We ran DFT (r2SCAN) on As₂BaBe₂O₈ (No. 164) and found that its hole mass (in the ab plane) is 1.2 m_e.
When antimony selenide (No. 167) is calculated with r²SCAN+rVV10, the hole mass (in the ab plane) is 0.12 m_e and the hole mass (along c) is 0.28 m_e.
When the cesium lead bromide Cs₆PbBr₈ (No. 148) is calculated with r²SCAN+rVV10, the hole mass (in the ab plane) is 8.3 m_e.
We ran r²SCAN+rVV10 on the strontium palladium chloride SrPdCl₆ (No. 166) and found that its hole mass (in the ab plane) is 1.4 m_e and its hole mass (along c) is 3.6 m_e.
When NH4HF2 (Pmna) is calculated with r²SCAN+rVV10, the hole mass (along c) is 8.6 m_e, the hole mass (along a) is 9.7 m_e and the hole mass (along b) is 12 m_e.
We ran r²SCAN+rVV10 on C₇H₆BNO₂ (No. 14) and found that its hole mass (along a) is 0.85 m_e and its hole mass (along c) is 35 m_e.
We ran DFT (r2SCAN) on BS₃Y (No. 14) and found that its hole mass (at 4° from c) is 0.85 m_e, its hole mass (along b) is 1.3 m_e and its hole mass (at 4° from the normal to the bc plane) is 12 m_e.
We ran DFT (r2SCAN) on TlZn(SO4)Cl (P21/c) and found that its hole mass (at 6° from [101]) is 2.6 m_e, its hole mass (along b) is 4.8 m_e and its hole mass (at 13° from [10−1]) is 7.6 m_e.
We ran r²SCAN+rVV10 on the cesium strontium protactinium selenide Cs₃Sr₂PaSe₆ (No. 12) and found that its hole mass (at 3° from a) is 2.3 m_e, its hole mass (along b) is 2.7 m_e and its hole mass (at 3° from the normal to the ab plane) is 3.7 m_e.
We ran DFT (r2SCAN) on Ag₃Cl₂F₆Nb (No. 12) and found that its hole mass (along b) is 1.2 m_e, its hole mass (at 32° from [101]) is 1.6 m_e and its hole mass (at 20° from [10−1]) is 3.6 m_e.
When cesium thallium trichloride (No. 87) is calculated with r²SCAN+rVV10, the hole mass (in the ab plane) is 1.9 m_e and the hole mass (along c) is 0.31 m_e.
We ran r²SCAN+rVV10 on MgSnGe2Cl8 (P-1) and found that its hole mass (at 11° from c) is 0.91 m_e, its hole mass (at 15° from the normal to the ac plane) is 1.7 m_e and its hole mass (at 11° from a) is 3.3 m_e.
When K4NpPu3O8 (R-3m) is calculated with DFT (r2SCAN), the hole mass (in the ab plane) is 15 m_e.
When K2HgGeO4 (I-4) is calculated with DFT (r2SCAN), the hole mass (in the ab plane) is 8.2 m_e and the hole mass (along c) is 8.3 m_e.
When RbAgFe2Cl8 (C2/m) is calculated with r²SCAN+U+rVV10, the hole mass (along b) is 8.5 m_e, the hole mass (normal to the bc plane) is 16 m_e and the hole mass (along c) is 23 m_e.
We ran r²SCAN+rVV10 on Ga₂MgSe₂Te₂ (No. 1) and found that its hole mass (at 20° from [01−1]) is 0.29 m_e, its hole mass (at 2° from a) is 1.6 m_e and its hole mass (at 16° from the normal to the ac plane) is 6.2 m_e.